formula & space group & method & result \\
\hline
orthorhombic Ca$_{3}$NAs & Pnma & DFT (PBEsol) & unit cell volume (Z = 4) 417.0 Å³ \\
Ti2PtAl3 & R-3m & PBEsol+SOC & unit cell volume (hexagonal axes, Z = 3) 277.0 Å³ \\